Formula & Symmetry & Functional & States at the Fermi level [per eV per atom] \\
\hline
NaCu2MnBr6 & C2/c, No. 15 & r²SCAN+U+rVV10 & 0.53 \\
Y3GeTe2 & C2/m, No. 12 & r²SCAN+rVV10 & 0.33 \\
PbFe(BO3)2 & R-3, No. 148 & r²SCAN+U & 0.060 \\
Sc2PtIn8 & P4/mmm, No. 123 & DFT (r2SCAN) & 0.39 \\